{"compound": "Mo2MnVPt4", "space_group": "#65", "method": "PBEsol", "enthalpy of formation [eV/atom]": -0.36}
{"compound": "Ba2AuCuAs2", "space_group": "#187", "system": "Cu-site Cd, substitution level 1/4", "method": "rev-vdW-DF2", "density of states within about 0.4 eV of the Fermi energy [states/eV per atom]": 0.322}
{"compound": "SiPN3", "space_group": "#4", "system": "(10-1) facet", "method": "r2SCAN", "valence band maximum below the vacuum level [eV]": 7.04}
{"compound": "GaSn5Te6", "space_group": "#12", "method": "r²SCAN+rVV10", "Ga 4s electron count per atom (filled states)": 1.7, "E_F-referenced center of mass of the occupied Ga 4s partial DOS [eV]": -4.63, "Ga 4p electron count per atom (filled states)": 1.5, "Sn 5s electron count per atom (filled states)": 1.8, "E_F-referenced center of mass of the occupied Sn 5s partial DOS [eV]": -6.26, "Sn 5p electron count per atom (filled states)": 2.0}
{"compound": "Fd-3m MgAl2O4(111)/I41/amd SrCu2O2(100) heterojunction", "method": "r²SCAN+rVV10 with HSE06 band edges", "ΔE_v (film relative to the substrate) [eV]": -1.55, "ΔE_c (film relative to the substrate) [eV]": 2.63}
{"compound": "Os2OCl8", "space_group": "#12", "method": "r²SCAN+rVV10", "effective mass of electrons [m_0]": 5.50}
{"compound": "K7Ta(SO4)6", "space_group": "R-3", "method": "r2SCAN", "bulk modulus B [GPa]": 27}
{"compound": "4H-SiC", "space_group": "P63mc", "system": "B on Si's site", "method": "HSE06", "remark": "shallow levels aren't counted", "highest charge state in which the defect is stable [e]": 0, "lowest stable charge state q_min [e]": -1}
{"compound": "LiMgRh8Zn2Ga4", "space_group": "I4/mmm", "method": "PBEsol", "density of states within about 0.4 eV of the Fermi energy [states/eV per atom]": 0.419, "E_mix (ref. MgRh4ZnGa2 and LiRh4ZnGa2, both P4/mmm) [meV per atom]": -1.015}
{"compound": "CaSc2ZrO6", "space_group": "#146", "method": "r2SCAN", "largest linear electro-optic coefficient [pm/V]": 3.05, "maximum electro-optic figure of merit n³r [pm/V]": 26.3, "maximum n³r/ε with ε along the applied field [pm/V]": 1.51}
{"compound": "Hf3SnN2", "space_group": "#194", "system": "(10-12) facet", "method": "r2SCAN", "electron work function [eV]": 3.57}
{"compound": "Zn3PbS4", "space_group": "#221", "method": "r2SCAN", "V/N [Å³ per atom]": 19.0}
{"compound": "CsKAuAs", "space_group": "P21/m", "system": "at 2 GPa", "method": "r2SCAN", "lowest zone-centre optic mode frequency (negative when imaginary) [cm-1]": 42.97}
{"compound": "scheelite CaWO4", "system": "at a pressure of 3 GPa", "method": "HSE06", "calculated direct gap E_g,dir [eV]": 5.806}
{"compound": "double perovskite La2CoIrO6", "method": "PBEsol+U", "highest polar LO phonon frequency [cm-1]": 636}
{"compound": "MgCu2-type BaPt2", "method": "PBEsol + spin-orbit coupling", "maximum phonon energy [meV]": 21}